Calculations on cubic V4Co4SnSi3 (space group P-43m) with PET-OMat-S (machine-learned potential) yield a volume of the unit cell of 168.1 Å³, a number of formula units Z of 1 and a volume per atom of 14.01 Å³.